- BaCoSiO4 [Pm]: r²SCAN+U cell volume 211.8 Å³, number of formula units Z 2
- orthorhombic Cd<sub>2</sub>SnMgS<sub>4</sub> [No. 25]: DFT (PBE) cell volume 233.8 Å³, number of formula units Z 1